compound & space group & system & method & work function Φ [eV] \\
\hline
(10-14) Ac1 Hf1 N2 surface & R-3m & - & r2SCAN & 1.8 \\
(210) Fe1 P1 Ta1 surface & Pnma & no spin & r²SCAN+rVV10 & 4.5 \\